La$_{3}$Fe [P$\bar{1}$] by r²SCAN -> unit cell volume (Z = 2) 247.2 Å³